TiHg2 (P63/mmc) was studied in r2SCAN meta-GGA, where its volume per atom equals 21 A^3/atom.
The Cl–Ge complex (Cl_O–Ge_Zr) in monoclinic zirconia (P21/c) was studied in PBE0, where its metastable triple donor level (2+/3+) above Ev equals 0.77 eV and its metastable double donor level (+/2+) above Ev equals 0.76 eV.
Electrons as charge carriers in lithium monosilicide (I41/a) was studied in HSE06 + spin-orbit coupling, where its Seebeck coefficient (1e+18 cm⁻³ doping, 600 K) equals -103 μV K⁻¹, its Seebeck coefficient (1e+19 cm⁻³ doping, 600 K) equals -299 μV K⁻¹, its Seebeck coefficient (1e+20 cm⁻³ doping, 600 K) equals -210 μV K⁻¹ and its Seebeck coefficient (1e+21 cm⁻³ doping, 600 K) equals -82 μV K⁻¹.
Within r2SCAN meta-GGA, ThV2O7·2H2O (P-1) is found to have a static dielectric constant ε0 of 11.
Within r2SCAN+U, Cs2Cu3PdF12 (R-3m) is found to have an energy above the convex hull of 0.0 meV atom⁻¹ and a volumetric mass density of 4.58 g/cm^3.
Within r2SCAN meta-GGA, the C–Si complex (C_Ge–Si_Ge) in diamond-cubic germanium (Fd-3m) is found to have an E_bind for C_Ge× + Si_Ge× ⇌ (C_Ge–Si_Ge)× (energy released on pairing) of 0.12 eV.
Within HSE06 hybrid DFT, Mg3MnO2(BO3)2 (C2/m) is found to have an ε∞ of 3.85, a real part of the refractive index of 1.96, a linear birefringence of 0.290, an electronic zero-frequency reflectivity R(0) of 0.106 and an electronic dipole polarizability of 15.2 Å³ per formula unit.
Bi2MgPdO6 (P21/c) was studied in r2SCAN meta-GGA, where its energy above the convex hull equals 23 meV atom⁻¹, its cohesive energy equals 4.13 eV atom⁻¹, its volumetric mass density equals 8.63 g/cm^3 and its spin-orbit-corrected formation energy per atom equals -1.297 eV atom⁻¹.
Within DFT (PBEsol), La2Sc2HfZrPt4 (C222) is found to have a bulk modulus K of 116 GPa.
cubic SrTiO3(110) on perovskite YScO3(100) was studied in r2SCAN+rVV10, where its ideal work of separation (W_sep) equals 2.89 J/m2, its shortest interfacial contact distance equals 1.97 Å and its interface dipole equals 0.33 eV.
Rb3GePSe7 (P-1) was studied in r2SCAN+rVV10, where its elastic constant C45 equals 0.0 GPa, its elastic constant C46 equals -0.2 GPa and its elastic constant C56 equals 1.4 GPa.
The (210) facet of gadolinium titanium niobate (Pna21) was studied in r2SCAN meta-GGA, where its surface ionization potential equals 6.1 eV.